| crystal | symmetry | functional | remark | bulk over shear modulus | longitudinal sound speed [km/s] | transverse sound speed [km/s] | mean sound speed [km/s] | Debye temperature [K] | minimum lattice thermal conductivity [W/(m K)] |
|---|---|---|---|---|---|---|---|---|---|
| MnPt$_5$Cu$_2$ | #139 | r2SCAN | metallic, and in good metals electrons carry most of the heat | 2.65 | 4.41 | 2.21 | 2.48 | 305 | 0.84 |
| MgHg$_2$Te$_3$ | #9 | r²SCAN+rVV10 | - | 3.16 | 3.00 | 1.41 | 1.59 | 146 | 0.31 |
| Br4Cs2I2Pd | #139 | r²SCAN+rVV10 | - | 2.23 | 2.43 | 1.29 | 1.44 | 131 | 0.26 |
| LaAgIn | #189 | r2SCAN | metallic, and in good metals electrons carry most of the heat | 2.29 | 3.63 | 1.91 | 2.13 | 215 | 0.47 |